According to r2SCAN+rVV10, Ba₂SrAs₄ (Fdd2, #43) has a linear pressure coefficient of E_g of -42.1 meV/GPa, a theoretical bandgap volume deformation potential α_V of 1.61 eV, a theoretical dE_g^dir/d ln V of 1.61 eV and a bulk modulus under hydrostatic loading of 38.3 GPa.
At the DFT-r2SCAN level, HfZrIr2 (Cmcm) shows an interband contribution to ε_2 at 3 eV of 17 and an interband contribution to ε_2 at 5 eV of 14.
At the DFT-r2SCAN level, the (110) surface of MnFe2IrB2 (I41md) shows a WF of 5.0 eV.
At the r2SCAN+U+rVV10 level, Tl₃WI₂Br₆ (P-1, #2) shows a magnitude of the W spin magnetic moment with spin-orbit coupling of 1.37 μ_B and a magnitude of the I spin magnetic moment with spin-orbit coupling of 0.17 μ_B.
According to r2SCAN with HSE06 band edges, an Ag monovacancy in Ag₃Cu₃P₂S₈ (P1, #1) (1a site, fractional coordinates 0, 0, 0, growth limit where the defect forms most readily) has a formation energy at the VBM for charge state 0 of 0.52 eV and a formation energy at the VBM for charge state -1 of 0.65 eV.
At the r2SCAN+rVV10 level, a hexagonal Zr₃Al₃C₅(0001)/tetragonal SrHCl(001) stack (remark: this method failed a lab check: work of separation) shows a work of separation per unit area of 0.500 J m-2.
According to MS2, TaZrSi₄ (Cm, #8) has an average DOS within approximately ±0.2 eV of the Fermi level of 0.451 states/eV per atom.
At the DFT-HSE06 level, Ca₂Rh₂Hg (Immm, #71) shows a lowest optical phonon frequency at Γ (imaginary shown as negative) of 79.83 cm^-1.
According to r2SCAN+U, brownmillerite-type Sr₂MnAlO₅ has an rms vibrational amplitude of Al in the a direction at 298 K of 0.069 Å, a root-mean-square displacement of aluminum atoms along b at 298 K of 0.068 Å, an Al c-axis RMS displacement at 298 K of 0.067 Å, an rms vibrational amplitude of O in the a direction at 298 K of 0.092 Å, a root-mean-square displacement of oxygen atoms along b at 298 K of 0.087 Å and an O c-axis RMS displacement at 298 K of 0.085 Å.
According to DFT-r2SCAN, GdBiO4 (C2/c) (at 300 K) has a κ_ph ∥ a of 5.6 W m⁻¹ K⁻¹, a κ_lat (b axis) of 3.6 W m⁻¹ K⁻¹ and a LTC along the c-axis of 5.0 W m⁻¹ K⁻¹.
According to DFT-r2SCAN, Hf replacing Y adjacent to a H interstitial defect in cubic Y₂O₃ has a metastable (+2/+1) double donor level above the valence band of 3.91 eV and a metastable (+1/0) donor level above the valence band of 0.88 eV.
According to r2SCAN+rVV10, CsGdZnSe₃ (Cmcm, #63) has a ratio of bulk modulus to shear modulus of 1.55, a v_l of 3.11 km/s, a transverse wave speed c_T of 1.83 km/s, a v_m of 2.03 km/s, a θ_D of 194 K and a minimum lattice contribution to the thermal conductivity of 0.39 W m⁻¹ K⁻¹.